{"formula": "AuRhFe2", "sg": "I4/mmm, #139", "xc": "r2SCAN + spin-orbit coupling", "local orbital moment on Au for spin quantisation along the c axis [μ_B]": 0.050, "Au orbital magnetic moment (spin quantization axis along a) [μ_B]": 0.049}